{"formula": "LiPb2GaBr6", "sg": "R3", "xc": "r²SCAN+rVV10 shifted to the HSE06 gap", "refractive index at long wavelengths": 2.17, "electronic permittivity": 4.72, "refractive index at 589 nm": 2.29, "birefringence at long wavelengths": 0.014, "birefringence at 589 nm": 0.013, "Abbe number": 13}
{"formula": "AgAuF4", "sg": "Immm", "xc": "r²SCAN+rVV10 shifted to the HSE06 gap", "refractive index at long wavelengths": 1.76, "electronic permittivity": 3.10, "refractive index at 589 nm": 1.80, "birefringence at long wavelengths": 0.218, "birefringence at 589 nm": 0.243, "Abbe number": 25}